Computed values

## PtRhY2 (space group P4/mmm, tetragonal)
r²SCAN results
theoretical band gap in the presence of spin-orbit coupling: 0.00 eV

## Ge7Pt12Sr2 (space group P-6, hexagonal)
r²SCAN results
theoretical band gap in the presence of spin-orbit coupling: 0.00 eV